crystal & symmetry & method & remark & net magnetic moment [μB/formula unit] \\
\hline
rhombohedral Ba$_3$Mn$_2$RuO$_9$ & R3m & r2SCAN meta-GGA & - & 0.00 \\
TiW2Ni & Pmmm & r2SCAN meta-GGA & - & 0.00 \\
tetragonal ScNb$_2$Tc$_2$ & I4/mmm & r2SCAN meta-GGA & - & 0.00 \\
orthorhombic Nb$_6$AlPb & Pmma & r2SCAN meta-GGA & - & 0.00 \\
cesium manganese hydride (Cs2MnH6) & Fm-3m & revPBE & another spin order may be lower & 3.00 \\
trigonal CaScHfN$_3$ & P3$_1$12 & r2SCAN meta-GGA & - & 0.00 \\
Bi2BeS4 & P21/c & r2SCAN meta-GGA & - & 0.00 \\
monoclinic Hg$_2$SO$_4$ & P2/c & r²SCAN+rVV10 & - & 0.00 \\
Cu2NiI4 & I-42m & WC & - & 0.00 \\
monoclinic Be$_2$Si$_2$SbAs$_3$ & Pc & r2SCAN meta-GGA & - & 0.00 \\
triclinic (PH$_3$S)(PH$_3$Se) & P$\bar{1}$ & r²SCAN+D4 & - & 0.00 \\
Zn2InO4 & P-1 & r2SCAN meta-GGA & - & 0.00 \\
hexagonal SnNi$_5$ & P$\bar{6}$2m & DFT-LDA & - & 0.00 \\
HfCrNO & R3m & DFT (PBE) & another spin order may be lower & 1.00 \\
cubic AlTa$_4$S$_8$ & F$\bar{4}$3m & r²SCAN+rVV10 & - & 0.00 \\
monoclinic CaIn$_2$TeSe$_6$ & C2/m & r²SCAN+rVV10 & - & 0.00 \\
Mn2CoIn & P4mm & HSE06 hybrid DFT & doubtful: it relaxed to a cell whose proportions differ from the given one's by over 8%; another spin order may be lower & 10.24 \\
Fe2Pd & Cmmm & vdW-DF2 & another spin order may be lower & 5.80 \\
orthorhombic FeCoB$_2$ & Amm2 & r2SCAN meta-GGA & doubtful & 0.46 \\
trigonal Co$_3$PdAg$_5$Sn$_3$ & P3m1 & DFT (PBE) & another spin order may be lower & 4.16 \\
monoclinic RbNiGeO$_4$ & P2$_1$/m & r2SCAN meta-GGA & - & 1.00 \\
monoclinic YIn$_3$S$_6$ & P2$_1$/m & HSE06+D3 & - & 0.00 \\
MgMoN2 & P63/mmc & r²SCAN+rVV10 & - & 0.00 \\
TiTa2O7 & C2/c & DFT (PBE) & - & 0.00 \\
orthorhombic ZnIn$_2$GeN$_4$ & Pna2$_1$ & r2SCAN meta-GGA & - & 0.00 \\
orthorhombic Ag$_2$CaGeS$_4$ & I222 & r2SCAN meta-GGA & - & 0.00 \\
VSnS4 & P-3m1 & DFT-LDA & another spin order may be lower & 1.00 \\
orthorhombic HfFeCoNi & Pmm2 & DFT-LDA & another spin order may be lower & 3.45 \\
Ta3NbSe2 & P4mm & r²SCAN+rVV10 & - & 0.00 \\
monoclinic HgSnGeAsP & Pm & HSE06 hybrid DFT & - & 0.00 \\
tetragonal PaF$_4$ & P$\bar{4}$2$_1$c & r2SCAN meta-GGA & - & 1.0 \\
NaGeSbTe3 & Cm & r²SCAN+rVV10 & - & 0.00 \\